Computed values

(110) As1 Au1 P2 Si2 surface (Cmc2_1, orthorhombic)
functional: r²SCAN
γ_surf: 0.3 J/m^2

(001) Ag2 Hg1 S3 Si1 Te1 surface (Cm, monoclinic)
functional: r2SCAN+rVV10
remark: may be polar
γ_surf: 0.9 J/m^2

LaCuO3 (C2/c), (111) surface
functional: r2SCAN+U
γ_surf: 0.8 J/m^2

HfW2N4 (Pnnm), (211) surface
functional: r²SCAN
γ_surf: 2.4 J/m^2

(100) Pb3 Se5 Sn2 surface (Immm, orthorhombic), 8.5 Å film
functional: GAM
remark: doubtful: it includes the strain energy of another functional's geometry
γ_surf: 0.1 J/m^2

(011) As1 Cd1 P1 Sn1 surface (I2_12_12_1, orthorhombic)
functional: r2SCAN+rVV10
γ_surf: 0.8 J/m^2

(11-20) Au3 Bi1 O6 surface (R3m, rhombohedral)
functional: r²SCAN
γ_surf: 0.6 J/m^2

(010) Cl10 Cr2 F2 K1 Tl3 V2 surface (P1, triclinic)
functional: r²SCAN
γ_surf: 0.2 J/m^2

(101) Au3 Cu1 In2 Zr2 surface (P-4m2, tetragonal)
functional: r²SCAN
γ_surf: 1.1 J/m^2

(111) orthorhombic cordierite Mg2Al4Si5O18 surface, terminated by a half layer of O over O
functional: r²SCAN
γ_surf: 1.7 J/m^2

(0001) Au1 Pd3 Sb8 surface (R-3, rhombohedral), 11.3 Å film
functional: GGA-PBEsol
γ_surf: 1.0 J/m^2

(11-20) Al1 S2 Sn1 surface (R-3m, rhombohedral), 5.2 Å film
functional: GGA-PBEsol
γ_surf: 0.7 J/m^2